Calculated properties

orthorhombic Bi1 In2 Pt3 (Cmcm) by DFT (r2SCAN) -> unscreened plasma energy of free electrons 5.04 eV, least unscreened plasma energy over polarisations 4.60 eV, lowest plasmon 12.12 eV, plasmonic quality −ε1/ε2 at 633 nm 0.50, sunlight absorbed by an opaque piece 34 %, daylight through a 10 nm film 30 %
BaPdInSn2 (I4mm) by DFT (r2SCAN) -> electrons per atom (filled shells, Ba 5p) 6.0, band centre from the Fermi level (filled shells, Ba 5p) -13.71 eV, electrons per atom (filled shells, Pd 4d) 9.4, band centre from the Fermi level (filled shells, Pd 4d) -3.21 eV, electrons per atom (filled shells, In 5s) 1.4, band centre from the Fermi level (filled shells, In 5s) -5.18 eV
rhombohedral Ga3 Se1 (R-3m) by r2SCAN+rVV10 -> ratio of the second-greatest to the greatest of the three principal plasma energies 1, share of sunlight that a flat surface absorbs 28 %, transmittance of daylight through a film 10 nm thick 13 %, plasmonic quality −ε1/ε2 at 633 nm 0.39, reflectance at 633 nm 70 %, contrast of the reflectance between polarisations at 633 nm 3 points
tetragonal Ni1 O2 Y1 (P4/mmm), fixed LaNiO2 cell by HISS -> calculated band gap 0.0 eV
trigonal Cl6 Cr1 Cs1 Zn1 (P312) by hybrid DFT (HSE06) -> sizes of the largest moments within atomic spheres (Cr) 2.77 μB
monoclinic K1 Mo2 O13 P3 (C2/c) by r2SCAN+U -> quadrupole coupling size (Mo) 4.61 MHz, highest NQR line (Mo) 1.38 MHz
Mg8Ir2Sn (Immm) by DFT (r2SCAN) -> field gradient Vzz (Sn) 8.65 ×10²¹ V/m², field gradient's asymmetry (Sn) 0.67
tetragonal Ag1 Ge2 La1 Ni1 (I-4m2) by DFT (r2SCAN) -> field gradient Vzz (La) 1.66 ×10²¹ V/m², field gradient's asymmetry (La) 0.00, quadrupole coupling size (La) 8.25 MHz, highest NQR line (La) 1.77 MHz, field gradient Vzz (Ni) 0.52 ×10²¹ V/m², field gradient's asymmetry (Ni) 0.00
tetragonal ordered Cs2Te0.5Se0.5 (P4/mmm) by hybrid DFT (HSE06) (remark: without LO-TO splitting) -> highest zone-center phonon 91 cm⁻¹
tetragonal Cr1 Mn1 V4 (P4/mmm), -1.2% (100) biaxial strain by DFT (LDA) -> calculated band gap 0.0 eV
tetragonal Cr1 Nb1 Pd14 (P4/mmm) by DFT (r2SCAN) -> field gradient Vzz (Nb) -2.21 ×10²¹ V/m², field gradient's asymmetry (Nb) 0.00, quadrupole coupling size (Nb) 17.1 MHz, highest NQR line (Nb) 2.84 MHz, field gradient Vzz (Cr) 1.97 ×10²¹ V/m², field gradient's asymmetry (Cr) 0.00
rhombohedral C6H18B3Cl6N3Ge3 (R3c), fixed C6H18B3Cl6N3Si3 cell by r2SCAN+D3(BJ) -> mean distance to the nearest neighbour 1.335 Å, mean distance from the Ge site to its 4 nearest neighbours 2.053 Å